compound  symmetry  method  result
monoclinic Bi3FeMo2O12  -  r2SCAN+U  electric field gradient (EFG) V_zz at iron nuclei 5.56 ×10²¹ V/m²; asymmetry parameter η of the Fe EFG tensor 0.58; electric field gradient (EFG) V_zz at molybdenum nuclei 6.21 ×10²¹ V/m²; asymmetry parameter η of the Mo EFG tensor 0.28; magnitude of the Mo quadrupole coupling constant 3.30 MHz; highest Mo NQR frequency 0.976 MHz
Cu2O(SeO4)  C2/c  r2SCAN+U  electric field gradient (EFG) V_zz at selenium nuclei -6.56 ×10²¹ V/m²; asymmetry parameter η of the Se EFG tensor 0.94
Cd2NpI8  C2/m  r2SCAN+rVV10  electric field gradient (EFG) V_zz at cadmium nuclei -8.37 ×10²¹ V/m²; asymmetry parameter η of the Cd EFG tensor 0.33
Co2O3  Pbcn  r2SCAN+U  electric field gradient (EFG) V_zz at cobalt nuclei -1.95 ×10²¹ V/m²; asymmetry parameter η of the Co EFG tensor 0.53; magnitude of the Co quadrupole coupling constant 19.8 MHz; highest Co NQR frequency 4.11 MHz